According to r2SCAN, cubic HfNiIrSn (F-43m) has an absorption of a small sphere in water (400 to 700 nm) of 11 μm²/μm³ and an absorption of a small sphere in water (700 to 1350 nm) of 7.1 μm²/μm³.

At the r2SCAN level, monoclinic NiSiAsP<sub>2</sub> (Cm) shows a colour CIELAB (L*) of 73, a colour CIELAB (a*) of -3, a colour CIELAB (b*) of 2 and a colour CIELAB (C*) of 3.

According to PBEsol, Sr2Sb2O5 (C2/m) has a bulk modulus of 46 GPa.

At the HSE06 level, monoclinic SrLa<sub>2</sub>WO<sub>7</sub> (P2<sub>1</sub>/c) shows an electronic permittivity of 4.19, a refractive index of 2.05, a birefringence of 0.033, a reflectance below the gap of 0.118 and an electronic polarisability of 19.3 Å³ per formula unit.